## HfSnS3 (Pnma)
r2SCAN+SOC results
remark: The undoped crystal's own electrons and holes change the coefficient by 10 μV/K or more up to 10¹⁸ per cm³ at 900 K, and the second set's often at heavier doping and lower temperature too. Those values hang on the gap, and on giving electrons and holes the same relaxation time. r2SCAN usually makes a gap too narrow. HSE06 gives these bands a gap of 1.67 eV
intrinsic carrier density at 600 K: 6.1e+14 cm⁻³
intrinsic carrier density at 900 K: 7e+16 cm⁻³

## NSbSr<sub>3</sub> (P6<sub>3</sub>/mmc)
HSE06+SOC results
intrinsic carrier density at 900 K: 5.1e+15 cm⁻³

## Pd(NO3)2 (P21/c)
r2SCAN+SOC results
intrinsic carrier density at 900 K: 2.7e+16 cm⁻³

## Ga<sub>7</sub>Ni<sub>3</sub> (Im-3m)
r2SCAN+SOC results
remark: The undoped crystal's own electrons and holes change the coefficient by 10 μV/K or more up to 10²¹ per cm³ at 300 K, up to 10²¹ at 600 K and up to 10²¹ at 900 K, and the second set's often at heavier doping and lower temperature too. Those values, of which some even have their sign reversed, hang on the overlap, and on giving electrons and holes the same relaxation time. HSE06 gives these bands no gap
intrinsic carrier density at 300 K: 3e+21 cm⁻³
intrinsic carrier density at 600 K: 3e+21 cm⁻³
intrinsic carrier density at 900 K: 3.1e+21 cm⁻³

## rhombohedral Sb2Te3 (R-3m)
r2SCAN+SOC results
remark: The undoped crystal's own electrons and holes change the coefficient by 10 μV/K or more up to 10¹⁸ per cm³ at 300 K, up to 10¹⁹ at 600 K and up to 10²⁰ at 900 K, and the second set's often at heavier doping and lower temperature too. Those values hang on the gap, and on giving electrons and holes the same relaxation time. r2SCAN usually makes a gap too narrow. HSE06 gives these bands a gap of 0.04 eV
intrinsic carrier density at 300 K: 4.7e+17 cm⁻³
intrinsic carrier density at 600 K: 6.7e+18 cm⁻³
intrinsic carrier density at 900 K: 2.5e+19 cm⁻³

## Sr3SnSe4 (Pmm2)
HSE06+SOC results
intrinsic carrier density at 600 K: 1.8e+15 cm⁻³
intrinsic carrier density at 900 K: 7.7e+16 cm⁻³

## Ba2BiAlO6 (Fm-3m)
HSE06+SOC results
intrinsic carrier density at 900 K: 5.2e+16 cm⁻³

## AgCuIn2Se4 (I-42m)
r2SCAN+SOC results
remark: The undoped crystal's own electrons and holes change the coefficient by 10 μV/K or more up to 10¹⁹ per cm³ at 300 K, up to 10²⁰ at 600 K and up to 10²⁰ at 900 K, and the second set's often at heavier doping and lower temperature too. Those values, of which some even have their sign reversed, hang on the gap, and on giving electrons and holes the same relaxation time. r2SCAN usually makes a gap too narrow. HSE06 gives these bands a gap of 0.59 eV
intrinsic carrier density at 300 K: 9.5e+17 cm⁻³
intrinsic carrier density at 600 K: 4.8e+18 cm⁻³
intrinsic carrier density at 900 K: 1.3e+19 cm⁻³

## BiMgPSr<sub>2</sub> (Cmc2<sub>1</sub>)
HSE06+SOC results
intrinsic carrier density at 600 K: 1.8e+15 cm⁻³
intrinsic carrier density at 900 K: 8.4e+16 cm⁻³

## β-N<sub>2</sub>SZr<sub>2</sub>
HSE06+SOC results
intrinsic carrier density at 900 K: 6.2e+15 cm⁻³

## TiS<sub>3</sub> (titanium trisulfide) (P2<sub>1</sub>/m)
r2SCAN+SOC results
remark: The undoped crystal's own electrons and holes change the coefficient by 10 μV/K or more up to 10¹⁹ per cm³ at 600 K and up to 10¹⁹ at 900 K, and the second set's often at heavier doping and lower temperature too. Those values hang on the gap, and on giving electrons and holes the same relaxation time. r2SCAN usually makes a gap too narrow. HSE06 gives these bands a gap of 1.08 eV
intrinsic carrier density at 300 K: 2.9e+15 cm⁻³
intrinsic carrier density at 600 K: 9.7e+17 cm⁻³
intrinsic carrier density at 900 K: 9e+18 cm⁻³

## Ba<sub>2</sub>Ca<sub>2</sub>SSb<sub>2</sub> (I4/mmm)
HSE06+SOC results
intrinsic carrier density at 600 K: 4.7e+15 cm⁻³
intrinsic carrier density at 900 K: 1.8e+17 cm⁻³